Computed values

At the LDA level, RbCs₃As₄H₄ (space group P1, No. 1) shows a unit cell volume of 299.6 Å³, a number of atoms in the cell of 12 and a volume per atom of 24.96 Å³.
According to r²SCAN+U, Ti₁₁CaO₂₀ (space group P1̄, No. 2) has a conventional cell volume (64 atoms) of 713.0 Å³.
At the r²SCAN+rVV10 level, Pd₂Pt₂GeSi (space group Cm, No. 8) shows a cell volume (24 atoms) of 378.9 Å³.
According to Stillinger-Weber (force field), Zn7S6Te (space group Imm2) has a cell volume (28 atoms) of 592.8 Å³.
According to r²SCAN+U, NpFeBaO₅ (space group C2/c, No. 15) has a volume of the conventional unit cell of 514.9 Å³, a number of formula units Z of 4 and a volume per atom of 16.09 Å³.
According to rev-vdW-DF2, MoSeTe (space group R3m, No. 160) has a volume of the unit cell (hexagonal axes, Z = 3) of 205.8 Å³.
According to PBEsol, Cu₃V (space group Pmmn, No. 59) has a cell volume of 94.07 Å³ and a number of formula units Z of 2.
At the r2SCAN level, Co₃Yb (space group R3̄m, No. 166) shows a unit cell volume (hexagonal axes, 36 atoms) of 515.2 Å³.
At the r2SCAN level, Mn₂CuTe₄ (space group Fd3̄m, No. 227) shows a volume of the conventional unit cell (56 atoms) of 1444 Å³ and a volume per atom of 25.79 Å³.
According to PBEsol, PdCo₄Ni (space group P3m1, No. 156) has a volume of the conventional unit cell of 67.21 Å³ and a number of atoms in the cell of 6.
At the r2SCAN level, RuK₂F₆ (space group P3̄m1, No. 164) shows a unit cell volume (9 atoms) of 131.0 Å³.
According to PBE+D3(BJ), MoTaS₃Se (space group P3m1, No. 156) has a conventional cell volume of 111.8 Å³, a number of formula units Z of 1 and a volume per atom of 18.63 Å³.
According to HSE06+D3, Au₄Sb₄P₈IF₄₇ (space group P1, No. 1) has a conventional cell volume of 1075 Å³, a number of formula units Z of 1 and a volume per atom of 16.80 Å³.
At the r2SCAN level, KCuF4 (space group Immm) shows a unit cell volume (Z = 4) of 371.8 Å³ and a volume per atom of 15.49 Å³.
According to PBEsol+U, infinite-layer NiLaO₂ has a unit cell volume of 50.78 Å³ and a number of atoms in the cell of 4.
At the r2SCAN level, FeMn₈Ge (space group P4/n, No. 85) shows a unit cell volume (Z = 2) of 280.2 Å³.
According to PBEsol, WCd₂MgO₆ (space group R3, No. 146) has a unit-cell volume (hexagonal axes) of 347.1 Å³ and a number of atoms in the cell of 30.
According to r²SCAN+rVV10, In₂Zn₃Se₆ (space group R3, No. 146) has a volume of the unit cell (hexagonal axes, 33 atoms) of 833.6 Å³.
According to PBE+D3, AuAlCl4 (space group R-3m) has a unit cell volume (hexagonal axes) of 396.6 Å³ and a number of formula units Z of 3.
At the r2SCAN level, Np₃ThS₄ (space group Cmmm, No. 65) shows a volume of the unit cell (16 atoms) of 362.7 Å³ and a volume per atom of 22.67 Å³.
At the PBEsol level, InCu₂Ba (space group P6₃/mmc, No. 194) shows a cell volume of 192.8 Å³ and a number of formula units Z of 2.
According to PET-MAD-S 1.6 (machine-learned potential), RhRuZrMg (space group P4̄3m, No. 215) has a conventional cell volume (16 atoms) of 257.7 Å³ and a volume per atom of 16.11 Å³.
According to r²SCAN+rVV10, BaGe₂O₅ (space group Cmce, No. 64) has a cell volume V (Z = 8) of 775.0 Å³.
According to r2SCAN, SrLa5Ag6 (space group Cmmm) has a unit-cell volume of 672.0 Å³, a number of atoms in the cell of 24 and a volume per atom of 28.00 Å³.
According to SevenNet-l3i5 (machine-learned potential), Cd₂Pb₂Se₃Te (space group Pm, No. 6) has a cell volume of 294.4 Å³ and a number of atoms in the cell of 8.
At the r2SCAN level, WMo2N6 (space group P3m1) shows a unit-cell volume (Z = 1) of 85.23 Å³.
At the r2SCAN level, TcCs₂F₆ (space group P3̄m1, No. 164) shows a conventional cell volume of 167.1 Å³ and a number of formula units Z of 1.
At the PET-MAD-S 1.6 (machine-learned potential) level, WTa₂CN₂ (space group Pm, No. 6) shows a cell volume V of 68.21 Å³ and a number of formula units Z of 1.
According to EAM (force field), TaCo2Al (space group Fm-3m) has a volume of the unit cell of 219.5 Å³ and a number of formula units Z of 4.
At the PBEsol level, W₂AgLaO₈ (space group I4̄, No. 82) shows a conventional cell volume (Z = 2) of 328.8 Å³.
At the PBE level, SnNiCo₄Mn₄ (space group R3̄m, No. 166) shows a unit cell volume (hexagonal axes, 30 atoms) of 376.5 Å³.
At the PET-OMat-S (machine-learned potential) level, TiHfCuP₃ (space group Pmm2, No. 25) shows a cell volume of 93.50 Å³, a number of atoms in the cell of 6 and a volume per atom of 15.58 Å³.